r²SCAN gives indium niobium oxide (InNb₃O₉) (P2₁) a strongest infrared line wavenumber of 802 cm-1, an intensity of the strongest infrared line of 1588 km/mol, a sum of IR intensities of 22849 km/mol and a highest polar longitudinal optical phonon frequency of 959 cm-1. r²SCAN gives CrB2O6 (Ibam) a strongest infrared line wavenumber of 373 cm-1, an intensity of the strongest infrared line of 2805 km/mol, a sum of IR intensities of 13197 km/mol and a highest polar longitudinal optical phonon frequency of 1353 cm-1.